Simulation summary

* NaNiCoF6 in Cm: r2SCAN+U unit cell volume 221.0 Å³, number of atoms in the cell 18, volume per atom 12.28 Å³
* K<sub>2</sub>SCl<sub>4</sub>IBr in No. 79: DFT-PBEsol unit cell volume 509.7 Å³, number of formula units Z 2
* BaZnGe in P-6m2: DFT-r2SCAN unit cell volume (3 atoms) 82.47 Å³
* Ge<sub>5</sub>Se<sub>4</sub>Te in No. 139: DFT-PBEsol unit cell volume 448.6 Å³, number of atoms in the cell 20
* Zn<sub>2</sub>SeO in No. 115: AM05 unit cell volume 65.53 Å³, number of atoms in the cell 4
* Ca<sub>3</sub>BAsO<sub>3</sub> in No. 194: DFT-r2SCAN unit cell volume (Z = 2) 269.9 Å³
* Pd<sub>5</sub>TlSe in No. 123: DFT (LDA) unit cell volume 111.8 Å³, number of atoms in the cell 7
* LaICl<sub>2</sub> in No. 63: DFT-r2SCAN unit cell volume (16 atoms) 474.2 Å³
* Zr<sub>3</sub>Mn<sub>2</sub>Al in No. 123: DFT-r2SCAN unit cell volume (Z = 1) 114.1 Å³, volume per atom 19.02 Å³
* Ca<sub>5</sub>CuV<sub>3</sub>O<sub>13</sub> in No. 176: DFT-r2SCAN unit cell volume 590.9 Å³, number of formula units Z 2
* Mg<sub>3</sub>Cd<sub>3</sub>Se<sub>5</sub>Te in No. 156: DFT-r2SCAN unit cell volume 342.5 Å³, number of formula units Z 1
* NiCuAl<sub>2</sub> in No. 123: DFT-PBE unit cell volume 50.65 Å³, number of atoms in the cell 4
* Cu2CdZnO4 in Pm: DFT-PBE unit cell volume 104.9 Å³, number of atoms in the cell 8
* Nb<sub>3</sub>W<sub>5</sub> in No. 229: DFT-r2SCAN unit cell volume 265.4 Å³, number of atoms in the cell 16
* Co<sub>2</sub>MgSi in No. 225: BEEF-vdW unit cell volume (16 atoms) 186.4 Å³, volume per atom 11.65 Å³
* K<sub>3</sub>Ba<sub>70</sub>(BO<sub>3</sub>)<sub>24</sub>P<sub>23</sub> in No. 164: DFT-r2SCAN unit cell volume 4343 Å³, number of atoms in the cell 192, volume per atom 22.62 Å³
* cesium tantalate (CsTaO<sub>3</sub>) in No. 99: DFT-r2SCAN unit cell volume (Z = 1) 90.35 Å³
* monoclinic vanadium sesquioxide: DFT-r2SCAN unit cell volume (Z = 4) 198.2 Å³, volume per atom 9.910 Å³
* HgTlInPbBr<sub>4</sub> in No. 8: MS0 unit cell volume (Z = 2) 553.2 Å³, volume per atom 34.58 Å³
* MgTiB<sub>4</sub> in No. 191: DFT-r2SCAN unit cell volume 54.42 Å³, number of atoms in the cell 6, volume per atom 9.070 Å³
* Ag<sub>2</sub>HgSiS<sub>3</sub>Te in No. 8: PET-MAD-S 1.6 (machine-learned potential) unit cell volume 387.6 Å³, number of atoms in the cell 16
* SnReS2Se2 in P3m1: PBE+D3(BJ) unit cell volume (6 atoms) 125.3 Å³
* strontium molybdate (SrMoO<sub>4</sub>) in No. 141: DFT-r2SCAN unit cell volume (24 atoms) 403.8 Å³, volume per atom 16.83 Å³
* AgVO<sub>2</sub>(IO<sub>3</sub>)<sub>2</sub> in No. 56: DFT-HSE06 unit cell volume 2819 Å³, number of atoms in the cell 192
* TiW<sub>3</sub> in No. 225: MACE-MPA-0 (machine-learned potential) unit cell volume (Z = 4) 257.3 Å³
* RbSnInBr<sub>6</sub> in No. 149: DFT-HSE06 unit cell volume (9 atoms) 361.8 Å³
* Ca<sub>2</sub>YSc in No. 99: DFT-r2SCAN unit cell volume 141.4 Å³, number of atoms in the cell 4, volume per atom 35.35 Å³
* K<sub>2</sub>SnSiH<sub>6</sub> in No. 6: r2SCAN+rVV10 unit cell volume 169.1 Å³, number of formula units Z 1
* Mn<sub>11</sub>Ge<sub>8</sub> in No. 62: DFT-r2SCAN unit cell volume (Z = 4) 1072 Å³, volume per atom 14.10 Å³
* MgCdTe<sub>2</sub> in No. 115: DFT-r2SCAN unit cell volume 275.8 Å³, number of formula units Z 2
* PdPb<sub>4</sub> in No. 68: DFT-PBEsol unit cell volume (20 atoms) 537.2 Å³
* germanium diselenide (GeSe<sub>2</sub>) in No. 164: rVV10 unit cell volume 70.62 Å³, number of atoms in the cell 3, volume per atom 23.54 Å³